DFT results

We ran Boltzmann equation in PET-MAD, on a structure that the potential relaxed and DFT didn't, with Co's mass set to 192.2 on SnCo2Zr2Te in No. 115 (temperature: 300, mass of: Co, mass: 192.2) and found that its average κL at 300 K (MLIP, BTE, one element's mass modified) is 13.24 W m⁻¹ K⁻¹, its κL along the highest-κL direction with one element's mass modified (BTE, MLIP, 300 K) is 13.55 W m⁻¹ K⁻¹, its smallest principal value of the MLIP-based BTE lattice thermal conductivity tensor at 300 K with the mass of one element artificially altered is 13.09 W m⁻¹ K⁻¹, its κ_lat anisotropy (max/min) at 300 K from the phonon BTE using an ML potential, with mass substitution on one element is 1.04, its isotopically pure κ_lat at 300 K (orientational average, phonon BTE, machine-learned force field, mass substitution on one element) is 13.94 W m⁻¹ K⁻¹ and its phonon ⟨Γ/ω⟩ at 300 K (MLIP, BTE, modified mass for one element) is 0.58 %.
We ran Boltzmann equation in PET-OMat, on a structure that the potential relaxed and DFT didn't, with Lu's mass set to 64 on Cu2Lu2O5 in No. 33 (temperature: 300, mass of: Lu, mass: 64.0) and found that its average κL at 300 K (MLIP, BTE, one element's mass modified) is 7.85 W m⁻¹ K⁻¹, its isotopically pure κ_lat at 300 K (orientational average, phonon BTE, machine-learned force field, mass substitution on one element) is 7.90 W m⁻¹ K⁻¹, its phonon ⟨Γ/ω⟩ at 300 K (MLIP, BTE, modified mass for one element) is 1.75 %, its relative coherence contribution to the lattice thermal conductivity at 300 K (BTE, machine-learned potential, mass of one element modified) is 6.70 %, its proportion of heat-carrying phonon scattering due to 4-phonon interactions at 300 K (Peierls-Boltzmann equation, machine-learning force field, one element assigned a different mass) is 4.9 % and its phonon MFP at 50% κL accumulation at 300 K from the MLIP-based BTE with the atomic mass of one element modified is 66.4 nm.